First-principles data

rhombohedral AlBeCuO3 [R3m], temperature: 300, grain: 20 | DFT-PBEsol | lattice thermal conductivity along c at 300 K by the Boltzmann equation in PBEsol 62.40 W/(m K)